* LiMgAlSe3 in P21: DFT-r2SCAN cell volume (Z = 4) 582.7 Å³
* Zr-Pt-In compound Zr6PtIn in No. 200: DFT-PBEsol unit-cell volume 163.6 Å³, number of atoms in the cell 8
* Ga2Al3P3Sb2 in No. 44: DFT-PBEsol unit cell volume 468.2 Å³, number of formula units Z 2
* Sr18Co12O35 (strontium cobalt oxide) in No. 1: r²SCAN+U volume of the unit cell 903.5 Å³, number of atoms in the cell 65
* In2PbF4 (indium lead fluoride) in No. 139: rVV10 unit cell volume (Z = 2) 276.9 Å³
* W-Mo compound W4Mo3 in No. 166: SevenNet-0 (machine-learned potential) conventional cell volume (hexagonal axes, Z = 3) 338.7 Å³
* ordered Mg0.8Zn0.2O in No. 87: rigid-ion Morse (force field) unit cell volume 188.6 Å³, number of atoms in the cell 20, volume per atom 9.432 Å³
* Li4AgCl5 in R-3m: DFT-PBE unit cell volume (hexagonal axes, Z = 3) 543.4 Å³
* FeCo2NiB4 in Amm2: DFT-PBEsol cell volume (16 atoms) 122.6 Å³, volume per atom 7.663 Å³
* Ba3MoO6 (barium molybdenum oxide) in No. 12: DFT-r2SCAN cell volume (20 atoms) 337.5 Å³
* simple cubic Ge: DFT (LDA) conventional cell volume (1 atom) 18.52 Å³
* Ga7BAs8 in No. 6: PET-OMAD-S (machine-learned potential) unit cell volume 341.3 Å³, number of formula units Z 1, volume per atom 21.33 Å³
* Lu3HfN4 in Cmmm: DFT-r2SCAN volume of the unit cell (Z = 2) 203.4 Å³, volume per atom 12.71 Å³
* LiInO2 in R-3m: PBEsol+D3 volume of the conventional unit cell (hexagonal axes) 129.7 Å³, number of formula units Z 3
* RuBr2Cl in No. 38: r²SCAN+rVV10 unit-cell volume 399.2 Å³, number of formula units Z 4
* Ni6GeO8 in No. 225: r²SCAN+U+rVV10 unit cell volume 576.0 Å³, number of atoms in the cell 60, volume per atom 9.600 Å³